At the r²SCAN+rVV10 level, Sr₂Rh₃PdBi₄ (space group No. 115) shows an energy above hull of 32 meV/atom, a cohesive energy of 4.10 eV/atom, a states at Fermi level of 0.58 per eV per atom, an unenhanced Sommerfeld coefficient of 13.6 mJ/(mol K²), a density of 9.82 g/cm³ and a formation energy with spin-orbit coupling of -0.455 eV/atom.